Simulation summary

| compound | space group | system | theory | remark | result |
|---|---|---|---|---|---|
| InAl2Sb3 | Cc | Mg on In's site | DD-RSH-CAM | - | E(-/0) - E_VBM 0.03 eV; E_CBM - E(-/0) 1.64 eV |
| Zr₂La₂O₇ pyrochlore | - | substitutional magnesium impurity at the lanthanum site | DD-RSH-CAM | - | E(+/2+) - E_VBM 1.45 eV; E_CBM - E(+/2+) 5.28 eV; E(0/+) - E_VBM 1.62 eV; E_CBM - E(0/+) 5.11 eV; E(-/0) - E_VBM 1.70 eV; E_CBM - E(-/0) 5.02 eV |
| ordered Hf₀.₅Zr₀.₅O₂ | Pc, No. 7 | hydrogen interstitial complexed with an oxygen self-interstitial, an ordered alloy | hybrid DFT (HSE06) | - | E(-/+) - E_VBM 1.97 eV; E_CBM - E(-/+) 3.61 eV; E(3-/-) - E_VBM 4.20 eV; E_CBM - E(3-/-) 1.38 eV |
| ordered ZnSe₀.₈₇₅S₀.₁₂₅ | F4̄3m, No. 216 | substitutional iron impurity at the zinc site, site 16e at 0.62 0.62 0.62 | r2SCAN with HSE06 band edges | - | E(0/+) - E_VBM 0.71 eV; E_CBM - E(0/+) 1.76 eV; E(-/0) - E_VBM 2.37 eV; E_CBM - E(-/0) 0.10 eV |
| P₂Te₂O₉ | Cc, No. 9 | substitutional fluorine impurity at the oxygen site, site 4a at 0.07 0.09 0.17 | r2SCAN with HSE06 band edges | further charges may be stable | E(0/+) - E_VBM 3.77 eV; E_CBM - E(0/+) 1.30 eV; E(-/0) - E_VBM 3.80 eV; E_CBM - E(-/0) 1.27 eV |
| argyrodite Cu₈SiSe₆ | Pmn2₁, No. 31 | substitutional aluminum impurity at the silicon site | hybrid DFT (HSE06) | By its imaginary polar vibration the perfect crystal would distort at 0 K, and these numbers are for the undistorted form | E(-/0) - E_VBM 0.03 eV; E_CBM - E(-/0) 1.26 eV |
| AlMg₂CuSe₄ | I4̄2m, No. 121 | substitutional vanadium impurity at the magnesium site | hybrid DFT (HSE06) | - | E(0/+) - E_VBM 1.10 eV; E_CBM - E(0/+) 1.62 eV |
| PdLaSbO₆ | P312, No. 149 | palladium on the lanthanum site | r2SCAN with HSE06 band edges | - | E(2-/-) - E_VBM 2.90 eV; E_CBM - E(2-/-) 0.65 eV; E(3-/2-) - E_VBM 3.19 eV; E_CBM - E(3-/2-) 0.36 eV |
| MgSnO3 | R3c | Li on Mg's site | hybrid DFT (HSE06) | further charges may be stable | E(-/0) - E_VBM 0.94 eV; E_CBM - E(-/0) 3.20 eV |
| monoclinic HfO2 | P21/c | Nb on Hf's site next to S on O's site | hybrid DFT (HSE06) | some electrons of Nb_Hf–S_O(-2) may be the host's own; a level of Nb_Hf–S_O may be missing | E(2-/-) - E_VBM 5.52 eV; E_CBM - E(2-/-) 0.16 eV |
| fluorite CaF₂ | - | substitutional lanthanum impurity at the calcium site complexed with the hydrogen interstitial | PBE0 | La_Ca–H_i(+2) is lower with its parts further apart | E(0/2+) - E_VBM 5.30 eV |
| diamond cubic Si | Fd-3m | Si vacancy | DFT (r2SCAN) | - | E(+/2+) - E_VBM -0.12 eV; E(0/+) - E_VBM 0.06 eV; E(-/0) - E_VBM 0.46 eV |